Computed values

Lu2C3N6 [C2/m] was studied in r²SCAN, where its lowest optical phonon frequency at Γ (imaginary shown as negative) equals 85.18 cm-1, its average lattice thermal conductivity at 300 K equals 9.465 W/m-K and its mean κ_lat of the monoisotopic crystal at T = 300 K equals 9.470 W/m-K.

Within SevenNet-0 (machine-learned potential), MgAs2O6 [P-421m] is found to have a lowest optical phonon frequency at Γ (imaginary shown as negative) of 108.9 cm-1.

In the lab, unstrained BaZrO3 (Pm-3m) shows an electronic permittivity of 4. Within r²SCAN, BaZrO3 (barium zirconium oxide) [I4/mcm] (under biaxial strain of -1.5% in the (001) plane) is found to have a lowest optical phonon frequency at Γ (imaginary shown as negative) of 76.48 cm-1, a direction-averaged optical dielectric constant of 4.496, a zero-frequency electronic refractive index (directional average) of 2.120 and a ne − no of 0.002.

Within r2SCAN+rVV10, MnMoS4Cl [P4/nmm] is found to have a lowest optical phonon frequency at Γ (imaginary shown as negative) of -74.54 cm-1.

Within r²SCAN, ordered Si0.5Ge0.5 [Imm2] (under biaxial strain of -2.4% in the (001) plane) is found to have a lowest optical phonon frequency at Γ (imaginary shown as negative) of 104.9 cm-1.

BAl4AsSb4 [R3m] was studied in HSE, where its lowest optical phonon frequency at Γ (imaginary shown as negative) equals 40.20 cm-1.

Within r²SCAN, MgSc2Sn [P4/mmm] is found to have a lowest optical phonon frequency at Γ (imaginary shown as negative) of 140.5 cm-1, a phonon-induced electrical resistivity parallel to the basal plane at 300 K of 24.97 μΩ·cm, a phonon-limited resistivity along the c axis at 300 K of 30.04 μΩ·cm, an e-ph coupling constant of 0.224 and a mean free path le of conduction electrons at 300 K of 5.937 nm.

the nickel aluminum phosphide NiAlP [F-43m] was studied in BLYP, where its lowest optical phonon frequency at Γ (imaginary shown as negative) equals 212.5 cm-1.

MgCdSi2As4 [I-4] (uniaxial strain ∥ [110]: +1.2%) was studied in r²SCAN, where its lowest optical phonon frequency at Γ (imaginary shown as negative) equals 65.42 cm-1, its direction-averaged optical dielectric constant equals 9.971 and its zero-frequency electronic refractive index (directional average) equals 3.158.

Within Hartree-Fock, YCuOSe [P4/nmm] (at 5 GPa) is found to have a lowest optical phonon frequency at Γ (imaginary shown as negative) of 54.00 cm-1.

Within GGA-PBEsol, Ge9Si5 [R3m] is found to have a lowest optical phonon frequency at Γ (imaginary shown as negative) of 41.26 cm-1, an average lattice thermal conductivity at 300 K of 39.11 W/m-K, a κL (⊥ c, 300 K) of 45.31 W/m-K, a κph ∥ c at 300 K of 26.70 W/m-K and a mean κ_lat of the monoisotopic crystal at T = 300 K of 44.49 W/m-K.

Within HSE, Mg4Zn2S4TeSe [Cm] (+1.5% shear strain between [001] and [010]) is found to have a lowest optical phonon frequency at Γ (imaginary shown as negative) of 63.25 cm-1.

the strontium calcium titanium nitride SrCaTi2N4 [P4mm] was studied in r²SCAN, where its lowest optical phonon frequency at Γ (imaginary shown as negative) equals 114.0 cm-1.

Within HSE, ZnGa2Se4 [P-42m] is found to have a lowest optical phonon frequency at Γ (imaginary shown as negative) of 77.54 cm-1.

Within r²SCAN, the titanium molybdenum silicide Ti3MoSi2 [Fmm2] (uniaxial strain ∥ [010]: +1%) is found to have a lowest optical phonon frequency at Γ (imaginary shown as negative) of 167.6 cm-1.

Sn4SSe2Te [P2/m] was studied in r²SCAN, where its lowest optical phonon frequency at Γ (imaginary shown as negative) equals -90.60 cm-1.